{"formula": "Na2ZnRhO4", "sg": "P2/c", "xc": "hybrid DFT (HSE06)", "remark": "the magnetic order is undecided", "net magnetic moment [μB per formula unit]": 0.00}
{"formula": "Si3As4Te3", "sg": "R3m", "xc": "r2SCAN+rVV10", "net moment per formula unit [μB]": 0.00}
{"formula": "Pt3HgCd2", "sg": "P4/nmm", "xc": "DFT (r2SCAN)", "magnetic moment per formula unit [μB]": 0.00}
{"formula": "Mg4Cd2In2Te", "sg": "P-3m1", "xc": "DFT (r2SCAN)", "magnetic moment per formula unit [μB]": 0.00}
{"formula": "Nd6Zn5", "sg": "I4/mmm", "xc": "DFT-PBEsol", "remark": "4f moments left out", "net magnetic moment per formula unit [μB]": 0.00}
{"formula": "Pb2Al6SnSi6O24", "sg": "P-3", "xc": "DFT (r2SCAN)", "total magnetic moment [μB per formula unit]": 0.00}
{"formula": "MoMn4C2", "sg": "P21", "xc": "DFT (r2SCAN)", "total spin moment per formula unit [μB]": 0.00}
{"formula": "Si3O6N2", "sg": "Fmm2", "xc": "DFT (r2SCAN)", "total spin moment [μB/formula unit]": 0.00}